{"compound": "ilmenite-type MnSnO3", "system": "at 6 gigapascals", "method": "DFT (PBEsol)", "volume change [%]": -3.565}
{"compound": "A-type La2O3", "system": "at 7.5 gigapascals", "method": "DFT (PBEsol)", "volume change [%]": -5.608}
{"compound": "LaAgSb2", "space_group": "P4/nmm", "system": "at 8 gigapascals", "method": "DFT (PBEsol)", "volume change [%]": -8.934}
{"compound": "hexagonal La2O2S", "system": "at 8 gigapascals", "method": "DFT (PBEsol)", "volume change [%]": -6.220}
{"compound": "corundum-type Ga2O3", "system": "at 6 gigapascals", "method": "DFT (PBEsol)", "volume change [%]": -2.566}
{"compound": "alpha-NiS", "space_group": "P63/mmc", "system": "at 15 GPa", "method": "DFT (PBEsol)", "volume change [%]": -7.515}
{"compound": "PbBi2Nb2O9", "space_group": "I4/mmm", "system": "at 8 GPa", "method": "PBE+D3(BJ)", "volume change [%]": -5.944}
{"compound": "IrO2", "space_group": "P42/mnm", "system": "at 3 gigapascals", "method": "DFT (PBEsol)", "volume change [%]": -0.999}